Computed values

NaLaTi<sub>2</sub>O<sub>6</sub> [Imm2]
functional: MACE-MPA-0 (machine-learned potential)
volume of the unit cell: 236.5 Å³
number of formula units Z: 2

Sr<sub>2</sub>Fe<sub>2</sub>OS<sub>2</sub>F<sub>2</sub> [I4/mmm]
functional: DFT (r2SCAN)
volume of the conventional unit cell (Z = 2): 291.4 Å³
volume per atom: 16.19 Å³

SmCuIn [P-62m]
functional: DFT (r2SCAN)
cell volume V: 195.7 Å³
number of atoms in the cell: 9

FeBON [P4/nmm]
functional: DFT (r2SCAN)
volume of the conventional unit cell (8 atoms): 66.48 Å³

AgYTe<sub>2</sub> [R-3m]
functional: DFT (r2SCAN)
conventional cell volume (hexagonal axes): 352.1 Å³
number of formula units Z: 3

CsHgAs [P6<sub>3</sub>/mmc]
functional: r²SCAN+rVV10
cell volume: 205.4 Å³
number of atoms in the cell: 6

Ag<sub>2</sub>Cd [I4/mmm]
functional: DFT (PBEsol)
cell volume: 105.9 Å³
number of formula units Z: 2
volume per atom: 17.65 Å³

TiIn [P4/mmm]
functional: DFT (PBEsol)
volume of the conventional unit cell (2 atoms): 37.18 Å³

pyrochlore Y<sub>2</sub>Ti<sub>2</sub>O<sub>7</sub> [Fd-3m]
functional: BLYP
conventional cell volume (88 atoms): 1076 Å³

Sr<sub>2</sub>MgIn<sub>4</sub>Al<sub>3</sub> [P-4m2]
functional: DFT (r2SCAN)
volume of the unit cell: 257.4 Å³
number of formula units Z: 1
volume per atom: 25.74 Å³

Pt<sub>2</sub>Li [Fd-3m]
functional: DFT-LDA
volume of the unit cell: 390.1 Å³
number of atoms in the cell: 24

Nb<sub>8</sub>Fe<sub>15</sub>Ru [R-3m]
functional: DFT (PBEsol)
unit-cell volume (hexagonal axes): 913.7 Å³
number of atoms in the cell: 72
volume per atom: 12.69 Å³

Pd<sub>2</sub>Zn<sub>3</sub>Al<sub>2</sub> [C2/m]
functional: DFT (r2SCAN)
unit cell volume (Z = 2): 198.0 Å³

HfSSe [C2/m]
functional: rVV10
unit cell volume (24 atoms): 584.1 Å³
volume per atom: 24.34 Å³

C54 TiGe<sub>2</sub>
functional: DFT (PBEsol)
volume of the conventional unit cell (Z = 8): 371.8 Å³

Fe2Zn2OSe3 [C222]
functional: hybrid DFT (HSE06)
unit cell volume: 319.4 Å³
number of formula units Z: 2
volume per atom: 19.96 Å³